| formula | space group | theory | result |
|---|---|---|---|
| Li2B2O4(OH)4 | P21/c | HSE06 | theoretical direct gap Eg^dir 6.09 eV; theoretical band gap in the presence of spin-orbit coupling 6.09 eV |
| hexagonal As2CsCuK4 | P63/mmc, No. 194 | r2SCAN+rVV10 | theoretical direct gap Eg^dir 0.73 eV |
| α-plumbic oxide | - | GW (G₀W₀@HSE06) | theoretical direct gap Eg^dir 0.37 eV; QP weight at the VBM 0.67; quasi-particle pole strength at the conduction band bottom 0.71 |
| Sr2SnSbP | P21/m | HSE06 | theoretical direct gap Eg^dir 1.23 eV; theoretical band gap in the presence of spin-orbit coupling 0.82 eV; theoretical min. direct gap (incl. SOC) 1.19 eV |
| rhombohedral Na6NpO6 | R-3, No. 148 | HSE06 | theoretical direct gap Eg^dir 4.38 eV |
| tetragonal Cl2K5NaO12S4 | P4/mnc, No. 128 | r²SCAN | theoretical direct gap Eg^dir 6.26 eV |
| monoclinic CsHgI5Sr | C2/c, No. 15 | r2SCAN+rVV10 | theoretical direct gap Eg^dir 2.37 eV; theoretical band gap in the presence of spin-orbit coupling 2.12 eV |
| orthorhombic Na2O4Rb2Si | Pbca, No. 61 | HSE06 | theoretical direct gap Eg^dir 4.81 eV; theoretical band gap in the presence of spin-orbit coupling 4.81 eV |